the RPA on a second structure type (on r²SCAN's orbitals) predicts that fluorite-type radium fluoride has a RPA total energy of the rutile-type polymorph relative to this structure of 154 meV atom⁻¹ and an absolute RPA energy difference from the rutile structure of 154 meV atom⁻¹.